First-principles data

| formula | symmetry | system | theory | remark | result |
|---|---|---|---|---|---|
| Sc7Si6S | Pmmn | - | r2SCAN meta-GGA | - | enthalpy of formation -1.05 eV/atom |
| beta-Ga2O3 | C2/m | vacancy of Ga next to a vacancy of O | r2SCAN meta-GGA | a lower state of v_Ga–v_O(+2) may be missing; v_Ga–v_O can rearrange into a lower defect; v_Ga can rearrange into a lower defect | binding energy E_b (energy cost of separating the pair) for Vac(Ga) (q = 0) + Vac(O) (q = +2) → (Vac(Ga)–Vac(O)) (q = +2) 2.02 eV |
| TaNb₃Be₄B₄ | Pmm2 | - | r2SCAN meta-GGA | - | atomic volume 10.0 Å^3/atom |
| LiEuTiO₄ | Pbcm | - | r2SCAN meta-GGA | - | ΔE_hull 50 meV atom⁻¹; crystal binding energy relative to isolated atoms 5.90 eV/atom; mass density 5.50 g/cc |